DFT results

Q: What does r2SCAN+rVV10 give for AlPSe4 in I222?
A: The B/G ratio is 2.14, the compressional wave velocity is 2.58 km s⁻¹, the transverse wave speed cT is 1.39 km s⁻¹, the average sound speed v_avg is 1.55 km s⁻¹, the T_Debye is 152 K and the minimum phonon thermal conductivity is 0.32 W/mK.

Q: What does DFT (r2SCAN) give for Ti4Fe2Ga5 intermetallic in P2/m (remark: metallic, and in good metals electrons carry most of the heat)?
A: The B/G ratio is 1.70, the compressional wave velocity is 5.66 km s⁻¹, the transverse wave speed cT is 3.25 km s⁻¹, the average sound speed v_avg is 3.61 km s⁻¹, the T_Debye is 435 K and the minimum phonon thermal conductivity is 1.1 W/mK.

Task: estimate the DFT (r2SCAN) result for perovskite lanthanum tungsten nitride.
Answer: B/G ratio 3.19, compressional wave velocity 5.26 km s⁻¹, transverse wave speed cT 2.47 km s⁻¹, average sound speed v_avg 2.78 km s⁻¹, T_Debye 353 K and minimum phonon thermal conductivity 1.0 W/mK

Q: What does r2SCAN+rVV10 give for barium scandium arsenide (Ba2ScAs2) in Ibam (remark: metallic, and in good metals electrons carry most of the heat)?
A: The B/G ratio is 2.47, the compressional wave velocity is 3.66 km s⁻¹, the transverse wave speed cT is 1.88 km s⁻¹, the average sound speed v_avg is 2.10 km s⁻¹, the T_Debye is 197 K and the minimum phonon thermal conductivity is 0.41 W/mK.

Q: What does DFT (r2SCAN) give for ScLiSi2O6 clinopyroxene in C2/c?
A: The B/G ratio is 1.70, the compressional wave velocity is 8.08 km s⁻¹, the transverse wave speed cT is 4.64 km s⁻¹, the average sound speed v_avg is 5.16 km s⁻¹, the T_Debye is 689 K and the minimum phonon thermal conductivity is 1.9 W/mK.

Task: estimate the DFT (r2SCAN) result for Hg2WO4 in C2/c.
Answer: B/G ratio 3.37, compressional wave velocity 3.11 km s⁻¹, transverse wave speed cT 1.43 km s⁻¹, average sound speed v_avg 1.61 km s⁻¹, T_Debye 189 K and minimum phonon thermal conductivity 0.52 W/mK

Q: What does DFT (r2SCAN) give for Nb5In2Ga intermetallic in I4/mcm (remark: metallic, and in good metals electrons carry most of the heat)?
A: The B/G ratio is 1.99, the compressional wave velocity is 5.52 km s⁻¹, the transverse wave speed cT is 3.03 km s⁻¹, the average sound speed v_avg is 3.38 km s⁻¹, the T_Debye is 381 K and the minimum phonon thermal conductivity is 0.92 W/mK.

Task: estimate the DFT (r2SCAN) result for La2ZnIn intermetallic in P4/mmm (remark: metallic, and in good metals electrons carry most of the heat).
Answer: B/G ratio 2.04, compressional wave velocity 3.49 km s⁻¹, transverse wave speed cT 1.90 km s⁻¹, average sound speed v_avg 2.12 km s⁻¹, T_Debye 206 K and minimum phonon thermal conductivity 0.43 W/mK

Task: estimate the DFT (r2SCAN) result for ordered Cu3In0.5Ga0.5 in Pmm2 (remark: metallic, and in good metals electrons carry most of the heat).
Answer: B/G ratio 3.56, compressional wave velocity 4.55 km s⁻¹, transverse wave speed cT 2.06 km s⁻¹, average sound speed v_avg 2.32 km s⁻¹, T_Debye 294 K and minimum phonon thermal conductivity 0.87 W/mK

Q: What does r2SCAN+rVV10 give for cesium lanthanum telluride (CsLaTe2) in R-3m?
A: The B/G ratio is 1.83, the compressional wave velocity is 3.08 km s⁻¹, the transverse wave speed cT is 1.73 km s⁻¹, the average sound speed v_avg is 1.93 km s⁻¹, the T_Debye is 164 K and the minimum phonon thermal conductivity is 0.30 W/mK.

Q: What does DFT (r2SCAN) give for molybdenum rhodium boride (MoRh2B4) in Immm (remark: metallic, and in good metals electrons carry most of the heat)?
A: The B/G ratio is 2.15, the compressional wave velocity is 7.64 km s⁻¹, the transverse wave speed cT is 4.09 km s⁻¹, the average sound speed v_avg is 4.57 km s⁻¹, the T_Debye is 648 K and the minimum phonon thermal conductivity is 2.0 W/mK.

Task: estimate the DFT (r2SCAN) result for Ta3Mo7 intermetallic in C2/m (remark: metallic, and in good metals electrons carry most of the heat).
Answer: B/G ratio 2.34, compressional wave velocity 5.67 km s⁻¹, transverse wave speed cT 2.96 km s⁻¹, average sound speed v_avg 3.31 km s⁻¹, T_Debye 389 K and minimum phonon thermal conductivity 1.0 W/mK

Task: estimate the DFT (r2SCAN) result for Y6GaSe5 in C2/m (remark: metallic, and in good metals electrons carry most of the heat).
Answer: B/G ratio 1.62, compressional wave velocity 4.93 km s⁻¹, transverse wave speed cT 2.87 km s⁻¹, average sound speed v_avg 3.18 km s⁻¹, T_Debye 326 K and minimum phonon thermal conductivity 0.70 W/mK

Q: What does DFT (r2SCAN) give for AlGa2Ir2CoTi3 in Amm2 (remark: metallic, and in good metals electrons carry most of the heat)?
A: The B/G ratio is 2.09, the compressional wave velocity is 5.66 km s⁻¹, the transverse wave speed cT is 3.06 km s⁻¹, the average sound speed v_avg is 3.42 km s⁻¹, the T_Debye is 417 K and the minimum phonon thermal conductivity is 1.1 W/mK.

Task: estimate the r2SCAN+rVV10 result for C10H9N3OS in P-1.
Answer: B/G ratio 2.43, compressional wave velocity 3.51 km s⁻¹, transverse wave speed cT 1.81 km s⁻¹, average sound speed v_avg 2.03 km s⁻¹, T_Debye 279 K and minimum phonon thermal conductivity 0.85 W/mK

Q: What does DFT (r2SCAN) give for copper titanate in P-1?
A: The B/G ratio is 2.02, the compressional wave velocity is 6.53 km s⁻¹, the transverse wave speed cT is 3.56 km s⁻¹, the average sound speed v_avg is 3.97 km s⁻¹, the T_Debye is 540 K and the minimum phonon thermal conductivity is 1.6 W/mK.

Task: estimate the DFT (r2SCAN) result for gadolinium cobalt silicide (GdCo9Si4) in I4/mcm (remark: metallic, and in good metals electrons carry most of the heat).
Answer: B/G ratio 2.64, compressional wave velocity 6.18 km s⁻¹, transverse wave speed cT 3.10 km s⁻¹, average sound speed v_avg 3.48 km s⁻¹, T_Debye 451 K and minimum phonon thermal conductivity 1.3 W/mK

Task: estimate the r2SCAN+rVV10 result for V2Ba3Se3S4 in P6_3.
Answer: B/G ratio 2.25, compressional wave velocity 3.58 km s⁻¹, transverse wave speed cT 1.89 km s⁻¹, average sound speed v_avg 2.11 km s⁻¹, T_Debye 209 K and minimum phonon thermal conductivity 0.45 W/mK

Q: What does DFT (r2SCAN) give for Ti2Mn2CoRhGe2 in P-4m2?
A: The B/G ratio is 1.77, the compressional wave velocity is 6.78 km s⁻¹, the transverse wave speed cT is 3.85 km s⁻¹, the average sound speed v_avg is 4.28 km s⁻¹, the T_Debye is 548 K and the minimum phonon thermal conductivity is 1.5 W/mK.

Q: What does DFT (r2SCAN) give for Ca9O2F14 in P-3?
A: The B/G ratio is 2.26, the compressional wave velocity is 6.54 km s⁻¹, the transverse wave speed cT is 3.45 km s⁻¹, the average sound speed v_avg is 3.85 km s⁻¹, the T_Debye is 470 K and the minimum phonon thermal conductivity is 1.3 W/mK.

Task: estimate the DFT (r2SCAN) result for yttrium rhodium platinum boride (Y2Rh4Pt2B) in I4/mmm (remark: metallic, and in good metals electrons carry most of the heat).
Answer: B/G ratio 2.48, compressional wave velocity 5.00 km s⁻¹, transverse wave speed cT 2.56 km s⁻¹, average sound speed v_avg 2.87 km s⁻¹, T_Debye 343 K and minimum phonon thermal conductivity 0.91 W/mK

Task: estimate the r2SCAN+rVV10 result for palladium chromium telluride (PdCrTe4) in P2/m (remark: metallic, and in good metals electrons carry most of the heat).
Answer: B/G ratio 2.79, compressional wave velocity 3.07 km s⁻¹, transverse wave speed cT 1.51 km s⁻¹, average sound speed v_avg 1.70 km s⁻¹, T_Debye 172 K and minimum phonon thermal conductivity 0.39 W/mK

Q: What does r2SCAN+rVV10 give for thallium calcium bromide (Tl2CaBr4) in Pbam?
A: The B/G ratio is 2.41, the compressional wave velocity is 2.43 km s⁻¹, the transverse wave speed cT is 1.25 km s⁻¹, the average sound speed v_avg is 1.40 km s⁻¹, the T_Debye is 129 K and the minimum phonon thermal conductivity is 0.26 W/mK.

Q: What does DFT (r2SCAN) give for Co8Rh intermetallic in I4/mmm (remark: metallic, and in good metals electrons carry most of the heat)?
A: The B/G ratio is 2.05, the compressional wave velocity is 6.08 km s⁻¹, the transverse wave speed cT is 3.31 km s⁻¹, the average sound speed v_avg is 3.69 km s⁻¹, the T_Debye is 490 K and the minimum phonon thermal conductivity is 1.4 W/mK.